DFT results

| Compound | Symmetry | Method | Remark | Result |
|---|---|---|---|---|
| orthorhombic Y$_3$Cu$_3$Al$_8$ | No. 71 | r2SCAN | - | conventional cell volume 505.7 Å³; number of atoms in the cell 28 |
| orthorhombic HfSiO$_4$ | No. 65 | WC | - | conventional cell volume (12 atoms) 122.8 Å³ |
| cubic LaMg$_3$ | No. 225 | PET-OMat-S (machine-learned potential) | - | conventional cell volume (Z = 4) 419.2 Å³; volume per atom 26.20 Å³ |
| In2PAs | P3m1 | GFN1-xTB (tight binding) | - | conventional cell volume (4 atoms) 109.0 Å³; volume per atom 27.25 Å³ |
| tetragonal PbW$_2$O$_7$ | No. 139 | r2SCAN | - | conventional cell volume (Z = 2) 257.0 Å³ |
| AuO2F6 | P-1 | rev-vdW-DF2 | doubtful: two programs disagree under rev-vdW-DF2 | conventional cell volume 116.8 Å³; number of atoms in the cell 9 |
| hexagonal ZrSe$_2$ | No. 186 | rVV10 | - | conventional cell volume 158.7 Å³; number of formula units Z 2 |
| tetragonal ZrTi$_3$Ge$_2$ | No. 107 | PET-OMAD-S (machine-learned potential) | - | conventional cell volume 201.0 Å³; number of atoms in the cell 12 |
| orthorhombic La$_{12}$MgSi$_5$ | No. 71 | r2SCAN | - | conventional cell volume 1123 Å³; number of atoms in the cell 36; volume per atom 31.20 Å³ |
| triclinic Y$_2$Co(SO$_4$)$_2$(TeO$_3$)$_2$ | No. 2 | r2SCAN+U | - | conventional cell volume (21 atoms) 286.4 Å³ |
| B2AsP | P-4m2 | r2SCAN | - | conventional cell volume (Z = 1) 50.56 Å³ |
| orthorhombic MnTe | No. 36 | PBEsol | - | conventional cell volume (8 atoms) 232.0 Å³ |
| monoclinic BeSiPON$_3$ | No. 11 | r2SCAN | - | conventional cell volume 132.6 Å³; number of formula units Z 2; volume per atom 9.470 Å³ |
| Sn2TeSe | P4/mmm | PBEsol | - | conventional cell volume 114.6 Å³; number of atoms in the cell 4 |
| orthorhombic NbV$_2$C | No. 63 | HISS+SOC | - | conventional cell volume 184.7 Å³; number of formula units Z 4; volume per atom 11.55 Å³ |
| monoclinic ZrTi$_2$N$_3$ | No. 10 | MACE-MPA-0 (machine-learned potential) | - | conventional cell volume 126.8 Å³; number of atoms in the cell 12 |